Computed values

At the DFT (r2SCAN) level, B2 Ni3 Zn1 [C2/m] shows a total magnetic moment of 0.00 μB/formula unit.
According to DFT (r2SCAN), Li4Mg2Pd3Si3 [P3m1] has a total magnetic moment per formula unit of 0.00 μB.
At the r2SCAN+rVV10 level, Na2PaTe3 [C2/m] shows a magnetic moment of 0.00 μB per formula unit.
According to hybrid DFT (HSE06), Ba1 Fe2 Ga5 [Immm] (remark: another spin order may be lower) has a total magnetic moment per formula unit of 5.52 μB.
At the DFT (r2SCAN) level, VMn2 [I4/mmm] shows a magnetic moment per formula unit of 0.00 μB.
At the DFT (r2SCAN) level, Ag3CuRu2 [Amm2] (remark: another spin order may be lower) shows a net magnetic moment of 3.68 μB per formula unit.
At the MS1 level, Mn1 Te5 [P2/m] shows a total spin moment of 0.00 μB/formula unit.
At the DFT (r2SCAN) level, ScPtBi [P4/nmm] shows a total magnetic moment per formula unit of 0.00 μB.